First-principles data

TiMoSi4 [F222] by DFT (r2SCAN) => cell volume V (Z = 4) 327.6 Å³
indium oxyfluoride [R3̄m, no. 166] by DFT (PBEsol) => cell volume V (hexagonal axes, Z = 6) 213.5 Å³
intermetallic TiTa₂Mo [Immm, no. 71] by DFT (PBEsol) => cell volume V (Z = 2) 133.6 Å³, volume per atom 16.70 Å³
Sr4Ga8Ge15 [I-42m] by r2SCAN+rVV10 => cell volume V 1191 Å³, number of formula units Z 2, volume per atom 22.05 Å³
mullite-type PbAlO(BO₃) by rev-vdW-DF2 => cell volume V 325.4 Å³, number of formula units Z 4, volume per atom 11.62 Å³
Au₅FBr₄ [I4/mmm, no. 139] by DFT (PBEsol) => cell volume V (20 atoms) 444.2 Å³
InAl₅PAs₅ [P3m1, no. 156] by DFT (r2SCAN) => cell volume V (Z = 1) 279.8 Å³
CsCaSbCl₆ [P312, no. 149] by DFT (PBEsol) => cell volume V (9 atoms) 319.5 Å³
intermetallic La₃AlGa₃ [Imm2, no. 44] by SG4 => cell volume V (Z = 2) 356.4 Å³
mercury tin selenide HgSnSe [P4/nmm, no. 129] by DFT (PBEsol) => cell volume V (6 atoms) 156.0 Å³
CaBe2Sb2 [P-3m1] by r2SCAN+rVV10 => cell volume V 109.7 Å³, number of atoms in the cell 5, volume per atom 21.94 Å³
La₂CuPtAu₂Ge₄ [C222, no. 21] by HSEsol => cell volume V 385.2 Å³, number of formula units Z 2